Computed values

[r2SCAN and r2SCAN+rVV10] AlInZnTe3Se [P1, no. 1] (remark: signs depend on the cell's orientation): electro-optical coefficient r32 = -0.57 pm/V, electro-optical coefficient r51 = 0.53 pm/V, electro-optical coefficient r22 = -0.49 pm/V, electro-optical coefficient r12 = -0.23 pm/V, electro-optical coefficient r11 = 0.13 pm/V, electro-optical coefficient r53 = -0.12 pm/V
[DFT-r2SCAN] C40 CrSi2 [P6222, no. 180], gold dopant on a chromium site (Au_Cr), 1 in every 9 substituted: a-axis length = 4.411 Å, cell length c = 6.432 Å, doped-site bond distance d_avg, averaged over the 10 nearest neighbours = 2.624 Å, volume change per atom = 4.453 %
[DFT-r2SCAN] Nb4AlC2Sb [P-6m2]: rigidity modulus = 107 GPa, Young modulus = 267 GPa, lateral contraction ratio ν = 0.25, theoretical density = 7.41 g/cm3, modulus of hydrostatic compression = 179 GPa, A^U = 0.18
[DFT-r2SCAN] Pb2CdSn2S5 [R-3m], +1% biaxial strain in the (0001) plane: ΔE vs. the undeformed cell = 1.295 meV per atom, ⟨σ_∥⟩ (tension positive) = 0.899 GPa
[r2SCAN with HSE06 band edges] low-temperature WLa2O6, magnesium dopant on a lanthanum site (Mg_La), Wyckoff position 4a at (0.24, 0.05, 0.17), chemical potentials most favourable to the defect: E_form (E_F at midgap) = 0.83 eV
[r2SCAN+rVV10] Au(111) on SiC(110) (zinc blende structure) (remark: this method failed its lab check): work of separation = 2.24 J m-2, work of adhesion (capped at twice the metal surface energy) = 2.24 J m-2, contact angle θ = 34 degrees [expt.: Au on SiC: work of adhesion = 0.26 J/m² (1423 K, liquid metal)]
[r2SCAN+rVV10] Cd2BaSbP [P3m1, no. 156]: size of the Sb NMR quadrupolar coupling C_Q = 28.5 MHz, highest-frequency Sb NQR line = 8.54 MHz, electric field gradient V_zz at P = -2.28 ×10²¹ V/m², η of the EFG at P = 0.00
[r2SCAN+U] NiMgKAtO6 [P312, no. 149]: largest local spin moment inside an integration sphere = 1.70 μB
[DFT-r2SCAN] scandium niobium oxide ScNbO4 [Pnc2, no. 30]: C44 = 65.2 GPa, C55 = 59.5 GPa, C66 = 100 GPa
[DFT-HSE06] thulium tungsten oxide Tm6WO12 [R-3, no. 148] (remark: 4f levels left out): computed E_g = 4.47 eV
[r2SCAN + spin-orbit coupling] BaZrB2O6 [R-3c, no. 167], n-type carriers: maximum PF/τ at 300 K = 5.4 ×10¹⁰ W/(m K² s), maximum PF/τ at 600 K = 13 ×10¹⁰ W/(m K² s), maximum PF/τ at 900 K = 18 ×10¹⁰ W/(m K² s)
[GFN1-xTB (tight binding)] W6TaHfS12Se4 [Imm2, no. 44], external pressure of 2 GPa: density of states N(E) averaged over approximately E_F ± 0.4 eV = 0.266 states/eV per atom